First-principles data

When K3AgSe4 [Immm] is calculated with r2SCAN+rVV10, the wavelength at the reflectance minimum is 590 nm and the dip reflectivity R_dip is 7 %.
When Sc5SbSe4 [Immm] is calculated with r²SCAN, the wavelength at the reflectance minimum is 540 nm and the dip reflectivity R_dip is 21 %.
We ran r²SCAN on LiCaSnN [I4mm] and found that its wavelength at the reflectance minimum is 520 nm and its dip reflectivity R_dip is 28 %.
We ran r²SCAN on YAgGa3 [I-4m2] and found that its wavelength at the reflectance minimum is 570 nm and its dip reflectivity R_dip is 52 %.